Calculated properties

Ti3Co2Pd2As4 (Pm) was studied in r2SCAN, where its net magnetization equals 0.094 T and its electron spin polarisation at εF equals -66 %.

Within r2SCAN+U, Li2FeCrO4 (P-1) is found to have a net magnetization of 0.33 T.

Sr7CaCo3Fe5O24 (Cm) was studied in r2SCAN+U, where its net magnetization equals 0.75 T and its electron spin polarisation at εF equals 84 %.

Within r2SCAN+U, Rb3Cu2FeCl9 (P-3m1) is found to have a net magnetization of 0.13 T and an electron spin polarisation at εF of 100 %.

K2Ac2US6 (C2/m) was studied in r2SCAN+rVV10, where its net magnetization equals 0.067 T.

Rb3Pu(PO4)2 (C2/m) was studied in r2SCAN, where its net magnetization equals 0.25 T.

Sc5Mg4Al (P4/mmm) was studied in r2SCAN, where its net magnetization equals 0.019 T and its electron spin polarisation at εF equals 0.0 %.

Within r2SCAN, CoPt2Zn (Pmmm) is found to have a net magnetization of 0.53 T and an electron spin polarisation at εF of -29 %.